Calculated properties

a learned potential, Reuss's bound at 300 K, on a structure that the potential relaxed and DFT didn't predicts that tetragonal LiNi2FeO4 in I4/mmm has a Reuss bulk modulus at 300 K by a learned potential of 176.1 GPa.
a learned potential, Reuss's bound at 300 K, on a structure that the potential relaxed and DFT didn't gives cubic Na5Pt6Ge6 in Im-3m a Reuss bulk modulus at 300 K by a learned potential of 62.7 GPa.
a learned potential, Reuss's bound at 300 K, on a structure that the potential relaxed and DFT didn't predicts that orthorhombic Y2Os3Al9 in Cmcm has a Reuss bulk modulus at 300 K by a learned potential of 127.1 GPa.
PET-OMat, Reuss's bound at 300 K (on a structure that the potential relaxed and DFT didn't) gives tetragonal ScZr2Ga in P4/mmm a Reuss bulk modulus at 300 K by a learned potential of 88 GPa.